First-principles data

formula, symmetry, functional, remark, result
pyroxene CoCaGe2O6, -, r²SCAN, -, conventional cell volume 476.0 Å³; number of atoms in the cell 40
Ag5FBr4, I4/mmm, GFN1-xTB (tight binding), -, conventional cell volume 491.7 Å³; number of atoms in the cell 20; volume per atom 24.58 Å³
BaRh2Ge2, I4/mmm, GGA-PBE, -, conventional cell volume 215.9 Å³; number of formula units Z 2; volume per atom 21.59 Å³
TaW4, R-3m, MACE-MPA-0 (machine-learned potential), -, "conventional cell volume (hexagonal axes, Z = 3) 246.3 Å³"
AlPbGeH, P3m1, GGA-PBEsol, doubtful: two programs disagree under PBEsol, conventional cell volume 73.55 Å³; number of atoms in the cell 4; volume per atom 18.39 Å³
CoCaSi2, Cmcm, r²SCAN, -, conventional cell volume 264.6 Å³; number of formula units Z 4; volume per atom 16.54 Å³
SiTeSe, P21/c, r2SCAN+rVV10, -, conventional cell volume 358.2 Å³; number of atoms in the cell 12
Ba2Au2Sn, C2/m, GGA-PBEsol, -, conventional cell volume 290.6 Å³; number of formula units Z 2
MnTbSi, P4/nmm, r²SCAN, -, conventional cell volume 116.3 Å³; number of formula units Z 2
CoZnCs2O4, Fddd, r2SCAN+U, -, conventional cell volume (64 atoms) 1329 Å³
CeMg2Si2-type Pd2BaAs2, -, MACE-MPA-0 (machine-learned potential), doubtful: it relaxed to a cell whose proportions differ from the given one's by over 8%, conventional cell volume (Z = 1) 112.8 Å³
PuLi3S3, R-3, r²SCAN, -, conventional cell volume (hexagonal axes) 847.6 Å³; number of atoms in the cell 42